Task: estimate the DFT-r2SCAN result for Rb₃CmV₂O₈ [P3̄m1].
Answer: computed SOC-corrected band gap 2.54 eV

Q: What does DFT-r2SCAN give for Ir₅NbZr₆ [Cmmm]?
A: The computed SOC-corrected band gap is 0.00 eV.

Task: estimate the DFT-HSE06 result for Ir₃InNa₄S₈ [R3̄m].
Answer: computed SOC-corrected band gap 2.26 eV

Task: estimate the DFT-r2SCAN result for Sn₄Au₂Co [C2/m].
Answer: computed SOC-corrected band gap 0.00 eV

Task: estimate the DFT-r2SCAN result for ZnW₄Ta₅ [P4/mmm].
Answer: computed SOC-corrected band gap 0.00 eV

Q: What does DFT-HSE06 give for a chemically disordered alloy of Ge₀.₂₅Sn₀.₇₅Se [Pnma]?
A: The computed SOC-corrected band gap is 1.10 eV, the computed direct band gap is 1.48 eV and the computed band gap bowing parameter is 0.16 eV.

Q: What does DFT-r2SCAN give for ZnCuPt₂ [Fm3̄m]?
A: The computed SOC-corrected band gap is 0.00 eV.

Task: estimate the DFT-HSE06 result for Pd3Sn2S2 [I213].
Answer: computed SOC-corrected band gap 0.00 eV

Q: What does DFT-r2SCAN give for La3Cu3BiSb3 [R3c] (temperature: 900, carriers: holes, doping: 19)?
A: The computed SOC-corrected band gap is 0.27 eV.

Q: What does DFT-r2SCAN give for Ba2RhAu3Sn4 [P-4m2]?
A: The computed SOC-corrected band gap is 0.00 eV.

Task: estimate the r2SCAN+rVV10 result for Sr2MnAlTe5 [Cmc21].
Answer: computed SOC-corrected band gap 0.00 eV

Task: estimate the DFT-r2SCAN result for IrMgSi₂ [Cmcm].
Answer: computed SOC-corrected band gap 0.00 eV

Task: estimate the DFT-r2SCAN result for BiInAu₂ [Pmmn].
Answer: computed SOC-corrected band gap 0.00 eV

Task: estimate the r2SCAN's bands with HSE06's correction to the gap (with spin-orbit coupling) result for Pd₃Ta₂Se₈ [Pbam] (temperature: 300, carriers: holes, doping: 19).
Answer: computed SOC-corrected band gap 1.23 eV

Q: What does DFT-r2SCAN give for In₃PtPd₂Y₃ [P6̄2m]?
A: The computed SOC-corrected band gap is 0.00 eV.

Task: estimate the DFT-HSE06 result for SnHfBiO₆ [P4₂nm].
Answer: computed SOC-corrected band gap 0.00 eV

Q: What does DFT-HSE06 give for ZrBiSr₂O₆ [P2₁/c]?
A: The computed SOC-corrected band gap is 0.00 eV.

Q: What does r2SCAN+rVV10 give for Y₅Sb₄P [I4/mmm]?
A: The computed SOC-corrected band gap is 0.00 eV.

Task: estimate the DFT-HSE06 result for Sn₅MnBr₁₂ [C2/m].
Answer: computed SOC-corrected band gap 2.86 eV

Task: estimate the DFT-r2SCAN result for Bi₂MnTi₆ [P6̄2m].
Answer: computed SOC-corrected band gap 0.00 eV

Q: What does DFT-HSE06 give for a random alloy of AlNb0.1Ta0.9O4 [C2/m]?
A: The computed SOC-corrected band gap is 5.45 eV.

Task: estimate the r2SCAN+rVV10 result for MnAuInTe3 [Pnma].
Answer: computed SOC-corrected band gap 0.00 eV

Q: What does DFT-HSE06 give for NiAs-type ZrTe?
A: The computed SOC-corrected band gap is 0.00 eV.

Task: estimate the DFT-HSE06 result for NbPa₃Tl₄O₁₂ [Im3̄m].
Answer: computed SOC-corrected band gap 3.38 eV

Experiment gives Pt3Np (P63/mmc) a band gap of 0 eV (TiNi3 type, metallic, no gap).
Task: estimate the DFT-r2SCAN result for Pt₃Np [P6₃/mmc].
Answer: computed SOC-corrected band gap 0.00 eV

Task: estimate the DFT-r2SCAN result for Sr2RhAu3Sn4 [P-4m2].
Answer: computed SOC-corrected band gap 0.00 eV

Experiment gives Bi2Pt2Sr (P4/nmm) a band gap of 0 eV (CaBe2Ge2 type, a metal, no gap).
Q: What does r2SCAN+rVV10 give for Bi₂Pt₂Sr [P4/nmm]?
A: The computed SOC-corrected band gap is 0.00 eV.

Task: estimate the r2SCAN+U result for Mn₃CaTl₄F₁₂ [Im3̄m].
Answer: computed SOC-corrected band gap 2.84 eV

Q: What does DFT-r2SCAN give for AuCuSc₂ [Fm3̄m]?
A: The computed SOC-corrected band gap is 0.00 eV.

Q: What does DFT-r2SCAN give for Pt₆RuTa₂ [C2/m]?
A: The computed SOC-corrected band gap is 0.00 eV.

Task: estimate the DFT-r2SCAN result for InCo₂Np₂ [P4/mbm].
Answer: computed SOC-corrected band gap 0.00 eV

Q: What does r2SCAN+rVV10 give for NpTl₅Se₄ [C2/m]?
A: The computed SOC-corrected band gap is 0.00 eV.